K2TaSbO6 in R3
functional: DFT-r2SCAN
magnetic moment: 0.00 μB/atom

Sc6Mg2N in Fm-3m
functional: DFT-r2SCAN
remark: metallic, and in good metals electrons carry most of the heat
bulk over shear modulus: 1.38
longitudinal sound speed: 6.65 km/s
transverse sound speed: 4.04 km/s
mean sound speed: 4.46 km/s
Debye temperature: 480 K
minimum lattice thermal conductivity: 1.1 W/(m K)

CuAu-ordered In₀.₅Al₀.₅As, C on the As site (C(As))
functional: r2SCAN+rVV10 with HSE06 band edges
transition level above valence band (0/-1): 0.04 eV
transition level below conduction band (0/-1): 1.49 eV

cubic VMnFe₆ in Pm3̄
functional: DFT-r2SCAN
volume: 12.2 Å³/atom

trigonal CrTiTaO₆ in P3̄1c
functional: r2SCAN+U shifted to the HSE06 gap
refractive index at 589 nm (across c): 2.46
refractive index at 589 nm (along c): 2.29

CuAuCdGeTe4 in I-4, on the lattice of CuAuCdSiTe4
functional: DFT-PBEsol
lowest optical phonon at the zone centre (negative if imaginary): 23.47 cm⁻¹

monoclinic BaPd₂Se₄ in P2₁/m
functional: r2SCAN+rVV10
elastic constant (C11): 75.0 GPa
elastic constant (C12): 39.3 GPa
elastic constant (C13): 41.7 GPa
elastic constant (C22): 81.4 GPa
elastic constant (C23): 31.1 GPa
elastic constant (C33): 54.0 GPa

LaZrCo2SiGe in P2/m, 1 + 1 superlattice
functional: DFT-r2SCAN
density of states within about 0.4 eV of the Fermi level: 0.647 states/eV per atom

Pm-3m BaZrO3(110) on P4mm BaTiO3(100)
functional: r2SCAN+rVV10
work of separation: 1.93 J/m²
shortest distance across: 1.84 Å
interface dipole: -0.195 eV

CaRh6Sn6 in Immm
functional: DFT-r2SCAN
states at Fermi level with spin-orbit coupling: 0.28 per eV per atom

orthorhombic CuSO₄ in Pban
functional: r2SCAN+U+rVV10
energy above hull: 89 meV/atom
density: 3.86 g/cm³
experiment: CuSO4 (chalcocyanite, Pnma): density = 3.89 g/cm³ (calculated from the cell, X-ray cell)

hexagonal InTi₃N₂ in P6₃/mmc, double counting: following, bands: r2scan, kelvin: 600, wavelength: 5000
functional: r2SCAN+DMFT at 600 K with no U on the anions
paramagnet's gap in DMFT's optics: 0.0 eV
reflectance at 5000 nm by DMFT: 83 %
absorption coefficient at 5000 nm by DMFT: 24.7 per μm
weight of the conductivity under 0.5 eV by DMFT, as a share of the bands': 100 %
solar absorptance of a flat surface by DMFT: 40.5 %
daylight transmittance of a metal's 10 nm film by DMFT: 26 %